Computed values

We ran DFT (r2SCAN) on Rb2LiGaF6 in Fm-3m and found that its unit-cell volume (40 atoms) is 542.4 Å³ and its volume per atom is 13.56 Å³.